DFT results

At the PBEsol+DMFT level, tetragonal Al4AgNi3 [No. 123] shows a Sommerfeld coefficient γ of 6.216 mJ/(mol K²).
According to PBEsol+DMFT, Co2Ni2GeSi [P4mm] has a Sommerfeld coefficient γ of 24.192 mJ/(mol K²).
According to PBEsol+DMFT, orthorhombic ZnCuRhMg [No. 47] has a Sommerfeld coefficient γ of 2.348 mJ/(mol K²).
At the PBEsol+DMFT level, MgNi5Sn [P4/mmm] shows a Sommerfeld coefficient γ of 29.379 mJ/(mol K²).
According to PBEsol+DMFT, the (100) surface of tetragonal Co2YSi2 [No. 139] (3.8 Å thick) has a Sommerfeld coefficient γ of 16.910 mJ/(mol K²).
In experiments on Co (P63/mmc), the Sommerfeld coefficient is 4.73 mJ/(mol K²) (low-temperature specific heat). At the PBEsol+DMFT level, hexagonal Co [No. 191] shows a Sommerfeld coefficient γ of 22.92 mJ/(mol K²).
According to PBEsol+DMFT, monoclinic Ti2V2S5Se3 [No. 6] has a Sommerfeld coefficient γ of 29.94 mJ/(mol K²).
According to PBEsol+DMFT, rhombohedral Pt2Nb3Ta3 [No. 155] has a Sommerfeld coefficient γ of 26.032 mJ/(mol K²).
At the PBEsol+DMFT level, orthorhombic FeRhCaAsP [No. 44] shows a Sommerfeld coefficient γ of 8.140 mJ/(mol K²).
At the PBEsol+DMFT level, V7Ru [I4/mmm] (-1.5% uniaxial strain along [001]) shows a Sommerfeld coefficient γ of 25.440 mJ/(mol K²).
At the PBEsol+DMFT level, orthorhombic SnAuNi2 [No. 40] (at a pressure of 4 GPa) shows a Sommerfeld coefficient γ of 9.180 mJ/(mol K²).
According to PBEsol+DMFT, ScNi4Zn [F-43m] has a Sommerfeld coefficient γ of 12.426 mJ/(mol K²).
Measurements on NbS2 (phase not stated) find a Sommerfeld coefficient of 10.71 mJ/(mol K²). At the PBEsol+DMFT level, 1T-NbS2 [No. 164] shows a Sommerfeld coefficient γ of 5.226 mJ/(mol K²).
At the PBEsol+DMFT level, tetragonal AlPd4 [No. 87] (fixed Ni4Al cell) shows a Sommerfeld coefficient γ of 2.895 mJ/(mol K²).
According to PBEsol+DMFT, B2 RhAl [Pm-3m] (+2% biaxial strain in the (111) plane) has a Sommerfeld coefficient γ of 1.254 mJ/(mol K²).
At the PBEsol+DMFT level, cubic Ni5PdTe8 [No. 216] shows a Sommerfeld coefficient γ of 27.59 mJ/(mol K²).